{"compound": "C₈H₁₀", "space_group": "P2₁/c", "method": "r2SCAN+rVV10", "electron mass (along a) [m_e]": 1.0, "electron mass (along b) [m_e]": 2.6, "electron mass (normal to the ab plane) [m_e]": 5.6}
{"compound": "europium gadolinium beryllium oxide (EuGd₂BeO₅)", "space_group": "P2₁/c", "method": "DFT (r2SCAN)", "quadrupole coupling size (Be) [MHz]": 0.261, "highest NQR line (Be) [MHz]": 0.147}
{"compound": "Hf₆FeZn₂ intermetallic", "space_group": "P-62m", "method": "DFT (r2SCAN)", "mean Bader basin volume (Hf) [Å³]": 18.1, "mean Bader basin volume (Fe) [Å³]": 20.1, "mean Bader basin volume (Zn) [Å³]": 21.6}
{"compound": "Mg2Pd2Sn", "space_group": "Immm", "method": "DFT (r2SCAN)", "unscreened plasma energy of free electrons [eV]": 5.87, "least unscreened plasma energy over polarisations [eV]": 4.48, "lowest plasmon [eV]": 13.73, "plasmonic quality −ε1/ε2 at 633 nm": 0.37, "sunlight absorbed by an opaque piece [%]": 37}
{"compound": "Cl6 I1 Mo1 Se6", "space_group": "P-1", "method": "r2SCAN+U+rVV10", "calculated least direct gap [eV]": 0.42, "calculated band gap with spin-orbit coupling [eV]": 0.31}
{"compound": "TlFeOsO6", "space_group": "P312", "method": "r2SCAN+U", "formation energy [eV per atom]": -1.19}
{"compound": "titanium ruthenium germanide (Ti₈Ru₁₃Ge₇)", "space_group": "R3m", "method": "DFT (r2SCAN)", "formation energy [eV per atom]": -0.73}
{"compound": "Cu₂AgAu intermetallic", "space_group": "P4/mmm", "method": "DFT (r2SCAN)", "states at the Fermi level [per eV per atom]": 0.27}
{"compound": "lanthanum rhodium selenide (LaRh₆Se₈)", "space_group": "R-3", "method": "DFT (PBEsol)", "density of states within about 0.4 eV of the Fermi level [states/eV per atom]": 0.476}
{"compound": "tantalum sulfide (Ta₆S)", "space_group": "P-1", "method": "DFT (r2SCAN)", "resistivity times mean free path along worst axis [×10⁻¹⁶ Ω m²]": 42.1}
{"compound": "Fe3Si4", "space_group": "C2/m", "method": "DFT (r2SCAN)", "plasma frequency [eV]": 2.56, "rms Fermi velocity [×10⁵ m/s]": 3.38, "resistivity times mean free path [×10⁻¹⁶ Ω m²]": 27.6, "lowest plasma frequency [eV]": 1.63, "highest plasma frequency [eV]": 3.33, "resistivity times mean free path along best axis [×10⁻¹⁶ Ω m²]": 17.7}
{"compound": "V₂WAl intermetallic", "space_group": "P4/mmm", "method": "DFT (r2SCAN)", "field gradient Vzz (Al) [×10²¹ V/m²]": -1.23, "field gradient's asymmetry (Al)": 0.00, "quadrupole coupling size (Al) [MHz]": 4.36, "highest NQR line (Al) [MHz]": 1.31}
{"compound": "V₃Mn intermetallic", "space_group": "Cmcm", "method": "DFT (r2SCAN)", "volume [Å³ per atom]": 12.9}
{"compound": "titanium niobium oxide (TiNbO₄)", "space_group": "P-1", "method": "hybrid DFT (HSE06)", "calculated band gap [eV]": 1.94}
{"compound": "H1 I1 O4 Zn1", "space_group": "Cc", "method": "r2SCAN+rVV10", "energy above hull [meV/atom]": 56, "cohesive energy [eV/atom]": 3.26, "density [g/cm³]": 4.44, "formation energy with spin-orbit coupling [eV/atom]": -0.845}
{"compound": "Ca₃LaMg₂ intermetallic", "space_group": "Pmc2₁", "method": "DFT (r2SCAN)", "magnetisation [T]": 0.022, "spin polarisation at Fermi level [%]": 2}
{"compound": "Al2 As2 Ga3 N3", "space_group": "C2", "system": "+3% equibiaxial strain in (001)", "method": "HLE17", "mean electron effective mass [electron masses]": 0.12}
{"compound": "magnesium tantalum oxide (Mg₃Ta₂O₈)", "space_group": "Cmce", "system": "absolute temperature 600 K", "method": "DFT (r2SCAN)", "lattice thermal conductivity within one 100 nm grain (a) [W/(m K)]": 3.4, "lattice thermal conductivity within one 100 nm grain (b) [W/(m K)]": 2.6, "lattice thermal conductivity within one 100 nm grain (c) [W/(m K)]": 3.2}
{"compound": "ordered Ta₀.₂Nb₀.₈Mn(101) surface", "space_group": "P4/mmm", "system": "film 11.9 angstroms in thickness", "method": "DFT (r2SCAN)", "surface energy [J/m²]": 3.46}
{"compound": "barium manganese technetium oxide (BaMnTcO₆)", "space_group": "P312", "method": "r2SCAN with spin–orbit coupling", "orbital moments (spins along c, Mn) [μB]": -0.016, "orbital moments (spins along c, Tc) [μB]": -0.010, "orbital moments (spins along [1 −1 0], Mn) [μB]": -0.021, "orbital moments (spins along [1 −1 0], Tc) [μB]": -0.052}
{"compound": "barium magnesium arsenide (Ba₂MgAs₂)", "space_group": "Ibam", "method": "hybrid DFT (HSE06)", "calculated widest gap near the Fermi level [eV]": 1.305, "calculated gap between filled and empty levels [eV]": 1.305}
{"compound": "Sr4BiI5", "space_group": "C2/m", "method": "r2SCAN+rVV10", "nearest neighbours (Sr–Bi) [Å]": 3.27, "nearest neighbours (Sr–I) [Å]": 3.28}
{"compound": "Gd1 Na1 P2 S6", "space_group": "P-1", "method": "DFT (r2SCAN)", "net magnetic moment [μB per atom]": 0.70}
{"compound": "Ti5MnSb2", "space_group": "I4/mcm", "method": "DFT (r2SCAN)", "quadrupole coupling size (Sb) [MHz]": 177, "highest NQR line (Sb) [MHz]": 47.3}
{"compound": "strontium zinc platinum oxide (Sr₂ZnPtO₆)", "space_group": "I4/m", "method": "DFT (r2SCAN)", "nearest neighbours (Pt–O) [Å]": 1.95, "nearest neighbours (Zn–O) [Å]": 2.03, "nearest neighbours (Sr–O) [Å]": 2.57}
{"compound": "SrAg2As2", "space_group": "I4/mmm", "method": "DFT (r2SCAN)", "shear modulus [GPa]": 15.6, "Young's modulus [GPa]": 43.3, "Poisson ratio": 0.39, "density [g/cm³]": 6.77, "hydrostatic bulk modulus [GPa]": 66.2, "universal anisotropy index": 2.1}
{"compound": "Rb3Ca2I2Cl5", "space_group": "I4/mmm", "method": "r2SCAN+rVV10", "electron mass (in the ab plane) [m_e]": 0.38, "electron mass (along c) [m_e]": 0.41}
{"compound": "rubidium oxide (Rb₂O₂)", "space_group": "Immm", "method": "DFT (r2SCAN)", "field gradient Vzz (Rb) [×10²¹ V/m²]": 1.35, "field gradient's asymmetry (Rb)": 0.64, "quadrupole coupling size (Rb) [MHz]": 4.37, "highest NQR line (Rb) [MHz]": 2.33, "field gradient Vzz (O) [×10²¹ V/m²]": 29.8, "field gradient's asymmetry (O)": 0.06}
{"compound": "V₆Mo intermetallic", "space_group": "C2/m", "method": "DFT (r2SCAN)", "elastic constant (C46) [GPa]": -17.6}
{"compound": "TaFeIrZn intermetallic", "space_group": "F-43m", "method": "DFT (r2SCAN)", "formation energy [eV per atom]": -0.32}
{"compound": "lanthanum magnesium nitride (La₃MgN)", "space_group": "Pm-3m", "system": "temperature: 300", "method": "self-consistent phonons (a learned potential corrected by r2SCAN, on DFT's structure as the potential relaxed it when warm)", "lowest static frequency in the superlattice at 300 K by SCPH in a potential corrected to r2SCAN [cm⁻¹]": 14, "static frequency of the softest mode that doubles the cell at 300 K by SCPH in a potential corrected to r2SCAN [cm⁻¹]": 14, "static frequency of the lowest optical mode at Γ at 300 K by SCPH in a potential corrected to r2SCAN [cm⁻¹]": 62, "anharmonicity σ, with zero-point motion, at 300 K by SCPH in a potential corrected to r2SCAN": 0.27, "volume at 300 K by SCPH in a potential corrected to r2SCAN [Å³ per atom]": 28.11, "vibrational free energy at 300 K by SCPH in a potential corrected to r2SCAN [meV per atom]": -44.6}
{"compound": "Pb3ZrTi2O9", "space_group": "Cmmm", "system": "at 6 GPa", "method": "DFT (r2SCAN)", "mean electron effective mass [electron masses]": 0.73}